Computed values

At the r2SCAN+U level, FeCuSiO4 [I-4, #82] shows a net magnetic moment of 5.00 μB/formula unit.
At the GGA-PBEsol level, Zr5Sb4 [P63/mcm] shows a net magnetic moment of 0.00 μB/formula unit.
According to GGA-PBEsol, CeRbS2 [R-3m, #166] has a net moment per formula unit of 1.0 μB.
At the r²SCAN level, KGe2N3 [Cmc21, #36] shows a net magnetic moment of 0.00 μB per formula unit.
According to r²SCAN, LaBiO2Te [Cmcm] has a total magnetic moment per formula unit of 0.00 μB.
According to r²SCAN, Ge3WN4 [P63/mmc] has a magnetic moment of 0.00 μB/formula unit.
At the r2SCAN+U level, Na2V2PO8SF3 [P42/m, #84] shows a total spin moment of 0.00 μB per formula unit.
According to r²SCAN, MnSc2Si [Amm2, #38] has a magnetic moment of 2.66 μB per formula unit.
At the GGA-PBEsol level, Zn2PtTi [Fm-3m, #225] shows a net magnetic moment of 0.00 μB per formula unit.
According to r2SCAN+rVV10, Mg2LiO2 [R-3m, #166] has a magnetic moment of 0.00 μB per formula unit.
At the r2SCAN+rVV10 level, ZnRbBr3 [C2/c, #15] shows a magnetic moment of 0.00 μB per formula unit.
According to GGA-PBEsol, ZnCuZrSc [P4mm, #99] has a magnetic moment of 0.28 μB/formula unit.
According to LDA, PdCoMn4V6 [I4/mmm, #139] (remark: another spin order may be lower) has a M_tot of 0.75 μB per formula unit.
At the r²SCAN level, In2Y2Ca [P4/mbm, #127] shows a magnetic moment of 1.05 μB per formula unit.
According to r²SCAN, PtReB [P-6m2, #187] has a magnetic moment of 0.00 μB/formula unit.
At the r²SCAN level, K2ZnS2O6 [R-3m, #166] shows a magnetic moment of 0.00 μB/formula unit.